* TiRh4Pt (space group F-43m): r²SCAN unit cell volume 359.4 Å³, number of formula units Z 4, volume per atom 14.97 Å³
* zinc beryllium oxide ZnBe$_3$O$_4$ (space group P6$_3$mc): r²SCAN unit cell volume (16 atoms) 127.7 Å³
* C1 Nb1 Si1 Ta1 (space group R3m): r²SCAN unit cell volume (hexagonal axes, 12 atoms) 169.6 Å³
* In3PAs2 (space group I-4m2): LDA volume of the conventional unit cell 320.5 Å³, number of atoms in the cell 12, volume per atom 26.71 Å³
* scandium silver gallium sulfide ScAg$_2$GaS$_4$ (space group I$\bar{4}$): HSE12s volume of the unit cell (Z = 2) 370.8 Å³
* Nb1 S2 Te2 W1 (space group P3m1): LDA volume of the unit cell 126.3 Å³, number of atoms in the cell 6, volume per atom 21.05 Å³
* K2 O3 Te1 (space group P6$_3$): GGA-PBE cell volume (12 atoms) 255.0 Å³
* Pb2 S1 Sn1 Te2 (space group C2/m): MACE-MPA-0 (machine-learned potential) volume of the unit cell 765.6 Å³, number of formula units Z 4
* CdZnSSe (space group P63mc): HSE conventional cell volume 194.3 Å³, number of atoms in the cell 8
* copper cadmium indium selenide CuCd$_2$InSe$_4$ (space group Cm): BEEF-vdW volume of the conventional unit cell 454.4 Å³, number of atoms in the cell 16, volume per atom 28.40 Å³
* ZnSiPSb (space group I212121): PET-OMat-S+D3(BJ) (machine-learned potential) cell volume V 361.9 Å³, number of atoms in the cell 16
* ordered LaCu$_4$Al$_{0.5}$In$_{0.5}$ (space group Immm): GGA-PBEsol unit cell volume (24 atoms) 394.2 Å³
* beta-HgCrO$_4$: r²SCAN conventional cell volume (24 atoms) 359.8 Å³
* Ni (space group Fm-3m): AM05 volume of the unit cell 41.30 Å³, number of atoms in the cell 4, volume per atom 10.33 Å³
* Li-Mg-In compound LiMg$_2$In$_2$ (space group C2/m): r²SCAN unit cell volume (Z = 2) 217.6 Å³
* hafnium gallium aluminum carbide Hf$_4$GaAlC$_2$ (space group P$\bar{6}$m2): r²SCAN unit cell volume 131.0 Å³, number of formula units Z 1
* As1 Bi2 O8 Ta1 (space group P2/c): SevenNet-l3i5+D3(BJ) (machine-learned potential) unit-cell volume (24 atoms) 362.1 Å³
* Y-Ni-Al compound YNi$_3$Al$_2$ (space group Cmmm): GGA-PBEsol unit cell volume (12 atoms) 174.1 Å³
* RbBa2P5O15 (space group Pc): r²SCAN volume of the unit cell 697.4 Å³, number of formula units Z 2
* H1 Li1 O1 (space group R3m): PBE+D3 volume of the conventional unit cell (hexagonal axes) 69.48 Å³, number of formula units Z 3
* Mn2AlB2 MAB phase (space group Cmmm): r²SCAN unit cell volume 88.95 Å³, number of formula units Z 2
* AuGeBi (space group P3m1): r2SCAN-L cell volume V (Z = 1) 71.88 Å³
* manganese silicide MnSi$_2$ (space group C2/m): r²SCAN unit-cell volume (12 atoms) 141.5 Å³
* magnesium cadmium oxide Mg$_3$CdO$_4$ (space group Pm$\bar{3}$m): r²SCAN cell volume 84.75 Å³, number of formula units Z 1, volume per atom 10.59 Å³
* SnWS4 (space group Cm): optB88-vdW volume of the unit cell 263.1 Å³, number of atoms in the cell 12, volume per atom 21.93 Å³
* Li2Ba2PSb (space group P-6m2): PET-OMat-S (machine-learned potential) cell volume V (6 atoms) 174.4 Å³
* Hf-Ta-Rh compound Hf$_2$Ta$_2$Rh (space group I4/mmm): r²SCAN volume of the conventional unit cell 183.1 Å³, number of formula units Z 2, volume per atom 18.31 Å³
* C$_4$H$_2$N$_2$ (space group P$\bar{1}$): HSE06+D3 unit-cell volume (Z = 1) 98.80 Å³
* Ge3N4 (space group I-42m): r²SCAN conventional cell volume 167.3 Å³, number of formula units Z 2
* potassium sodium mercury antimonide K$_2$Na$_2$HgSb$_2$ (space group R$\bar{3}$m): r2SCAN+rVV10 unit-cell volume (hexagonal axes, Z = 3) 818.8 Å³, volume per atom 38.99 Å³
* Y-Rh-Zn compound Y$_2$RhZn (space group P4/mmm): MACE-MPA-0 (machine-learned potential) unit cell volume 86.12 Å³, number of atoms in the cell 4
* cadmium telluride CdTe: LAK volume of the conventional unit cell 300.4 Å³, number of atoms in the cell 8